compound, symmetry, system, theory, ΔE vs. the undeformed cell [meV/atom], avg. in-plane stress (+ = tension) [GPa]
PtNi7, P-6m2, +2.4% biaxial strain in the (0001) plane, SevenNet-l3i5 (machine-learned potential), 12.42, 6.720
Sr2Sb2O2S3, "C2/m, monoclinic", "(001) in-plane biaxial strain of +2.4%, no out-of-plane cell relaxation", r²SCAN+rVV10, 9.814, 2.841